Calculations on orthorhombic Hg3PbS2Se2 in Cmm2 with r²SCAN yield a lattice constant a of 8.570 angstrom, a unit-cell parameter b of 9.747 angstrom, a D_calc of 7.440 g/cm³ and a mean nearest-neighbour distance of 2.617 angstrom.
Calculations on lanthanum at the strontium position (14-fold site) in hexagonal Sr5Al6 in P-6m2 (1 in 20) with r²SCAN yield a lattice constant a of 5.837 angstrom, a lattice parameter c of 10.75 angstrom, an average distance from the dopant site to its 14 nearest neighbors of 3.461 angstrom and a per-atom volume change ΔV/V_0 of -0.611 %.